First-principles data

compound  space group  method  result
P-3m1 TiTe2(0001) on Im-3m Na(111)  -  r2SCAN+rVV10  work of separation (WoS) 1.04 J/m2; minimum atom–atom distance between film and substrate 3.05 angstrom; contact potential difference 2.44 eV
KAlTi$_2$O$_6$  C2/c, #15  r2SCAN with spin–orbit coupling  r2SCAN band gap with spin-orbit coupling 3.84 eV